DFT results

Task: estimate the r2SCAN result for KMo6S8 (R-3).
Answer: principal component of the electric field gradient at the potassium site -2.83 ×10²¹ V/m², asymmetry parameter η of the K EFG tensor 0.00, unsigned quadrupole coupling constant (QCC) of K 4.13 MHz, max. NQR freq. (K) 2.07 MHz, principal component of the electric field gradient at the molybdenum site -2.19 ×10²¹ V/m² and asymmetry parameter η of the Mo EFG tensor 0.50

Q: What does r²SCAN with HSE06 band edges give for Mg_Ba in melilite-type Ba2MgSi2O7 (growth conditions giving the lowest defect formation energy)?
A: The defect formation energy at the valence band maximum (q = -1) is 7.66 eV and the defect formation energy at the valence band maximum (q = -2) is 14.24 eV.